Computed values

Q: What does GGA-PBEsol give for Y₂CrMoCSi₂ [Cm]?
A: The volume of the conventional unit cell is 228.3 Å³ and the number of atoms in the cell is 14.

Task: estimate the PET-OMAD-S (machine-learned potential) result for Mg₂ZnHg₉S₆Te₆ [Cm].
Answer: volume of the conventional unit cell 1388 Å³ and number of atoms in the cell 48

Q: What does GGA-PBEsol give for ordered CdS₀.₂Se₀.₆Te₀.₂ [R3m]?
A: The volume of the conventional unit cell (hexagonal axes, 30 atoms) is 856.2 Å³ and the volume per atom is 28.54 Å³.

Task: estimate the GGA-PBE result for BaBi₂F₈ [R-3m].
Answer: volume of the conventional unit cell (hexagonal axes) 503.6 Å³ and number of formula units Z 3

Q: What does HISS give for Mo₅RuCuAl [Pmm2]?
A: The volume of the conventional unit cell (8 atoms) is 114.4 Å³ and the volume per atom is 14.29 Å³.

Task: estimate the r2SCAN+rVV10 result for C₁₈H₃₄MnN₄O₁₄ [P-1].
Answer: volume of the conventional unit cell (Z = 1) 629.1 Å³

Q: What does GFN1-xTB (tight binding) give for Ga₄NPAs₂ [Pm]?
A: The volume of the conventional unit cell is 164.4 Å³ and the number of formula units Z is 1.

Task: estimate the rev-vdW-DF2 result for PtScTe₄ [P-3m1].
Answer: volume of the conventional unit cell 163.1 Å³ and number of atoms in the cell 6

Q: What does HSEsol give for Mg₂Rh₂P [P4/mbm]?
A: The volume of the conventional unit cell (Z = 2) is 152.9 Å³.

Q: What does r2SCAN+rVV10 give for InSnSiSb [P3]?
A: The volume of the conventional unit cell is 1964 Å³ and the number of formula units Z is 16.

Q: What does GGA-PBEsol give for MoCuAl₄ [P4/mmm]?
A: The volume of the conventional unit cell (6 atoms) is 101.3 Å³.

Q: What does GGA-PBEsol give for Zr₂RhZn [Fm-3m]?
A: The volume of the conventional unit cell (16 atoms) is 282.3 Å³ and the volume per atom is 17.64 Å³.

Task: estimate the SevenNet-l3i5 (machine-learned potential) result for BiMoN3 [Ama2].
Answer: volume of the conventional unit cell (Z = 4) 325.2 Å³ and volume per atom 16.26 Å³

Task: estimate the GGA-PBE result for Ga₂Al₂NP₃ [Pm].
Answer: volume of the conventional unit cell (8 atoms) 146.7 Å³ and volume per atom 18.34 Å³

Task: estimate the r2SCAN+rVV10 result for ReSSe [P3m1].
Answer: volume of the conventional unit cell 229.3 Å³, number of atoms in the cell 12 and volume per atom 19.11 Å³

Task: estimate the r2SCAN+D4 result for InGa₃As₂N₂ [Pm].
Answer: volume of the conventional unit cell 138.3 Å³, number of formula units Z 1 and volume per atom 17.28 Å³